r2SCAN, harmonic, at constant volume run on Nb₃B₄ in Immm finished: harmonic heat capacity at 298 K by r2SCAN = 121.1 J/(mol K)
DFT (r2SCAN) run on Ta₃FeRu₄ in Pmmm finished: energy above hull = 35 meV/atom, cohesive energy = 7.05 eV/atom, states at Fermi level = 0.46 per eV per atom, unenhanced Sommerfeld coefficient = 8.64 mJ/(mol K²), density = 13.79 g/cm³, formation energy with spin-orbit coupling = -0.343 eV/atom
DFT (r2SCAN) run on LaRh2PdB in P4/mmm finished: energy above hull = 13 meV/atom, cohesive energy = 5.77 eV/atom, states at Fermi level = 0.13 per eV per atom, unenhanced Sommerfeld coefficient = 1.50 mJ/(mol K²), density = 9.73 g/cm³
PET-OMAD-S (machine-learned potential) run on MgPt₃O₆ in Cmmm finished: lowest optical phonon at the zone centre (negative if imaginary) = 130.4 cm⁻¹, mean linear thermal expansion coefficient at 300 K = 5.561 10⁻⁶/K, mean Grüneisen parameter at 300 K = 1.269, heat capacity at constant pressure at 300 K = 182.3 J/(mol K), entropy at 298.15 K = 172.9 J/(mol K)